Calculated properties

Calculations on CsSrScF₆ (No. 74) with r2SCAN shifted to the HSE06 gap yield a refractive index n (λ → ∞) of 1.46, an optical dielectric constant of 2.12, a n(589 nm) of 1.46, a zero-frequency electronic birefringence Δn(0) of 0.025, a birefringence at a wavelength of 589 nm of 0.026 and a reciprocal dispersive power of 86.